We ran r2SCAN meta-GGA on Mg3HgSe2Te2 [Amm2, no. 38] and found that its unit-cell volume (16 atoms) is 488.0 Å³.
When lead zirconate titanate 50/50 (Pb2ZrTiO6) [P4/mmm, no. 123] is calculated with DFT (PBEsol), the unit-cell volume is 131.2 Å³ and the number of atoms in the cell is 10.